Computed values

Crystal; Space group; Theory; Remark; Result; experimental value
BaAgCrTe3; P2_1/m; MACE-MPA-0 (machine-learned potential); without LO-TO splitting; highest phonon wavenumber at q = 0 (without LO–TO splitting) 194 cm-1; -
Zr5Ir; C2/m; r2SCAN; -; "unscreened plasma frequency 3.90 eV; root mean square (RMS) electron velocity on the Fermi surface 3.32 ×10⁵ m/s; λ × ρ_0 11.5 ×10⁻¹⁶ Ω m²; lowest Drude plasma frequency 3.22 eV; maximum plasma frequency 4.95 eV; resistivity scaling figure of merit ρλ for the best axis 7.23 ×10⁻¹⁶ Ω m²"; -
AuPdSb; F-43m; rSCAN; -; cell volume per atom 21.5 Å3/atom; -
Zr6Ni2N; C2/m; r2SCAN; -; ρλ along the worst axis 29.7 ×10⁻¹⁶ Ω m²; -
Sn4S6SeTe; R3m; PET-OMat-S (machine-learned potential); -; frequency of the lowest Γ-point optical mode (negative values denote imaginary frequencies) 60.66 cm-1; -
Ga3SbAs2; Cc; r²SCAN+rVV10; -; cell volume per atom 24.3 Å3/atom; -
apatite-type Ca5(PO4)3Br; -; r2SCAN; -; "G 43.0 GPa; E 109 GPa; Poisson ratio (ν) 0.27; ρ_calc 3.37 g/cm^3; modulus of hydrostatic compression 74.9 GPa; A^U 0.18"; density 3.376 g/cm³ (apatite, X-ray density, from lattice parameters)
scheelite-type CaSeO4; -; r2SCAN; -; "vibrational free energy at 50 K 74 meV/atom; vibrational free energy at 100 K 72 meV/atom; vibrational free energy at 200 K 64 meV/atom; vibrational free energy at 298 K 48 meV/atom; vibrational free energy at 600 K -35 meV/atom; vibrational free energy at 1000 K -200 meV/atom"; -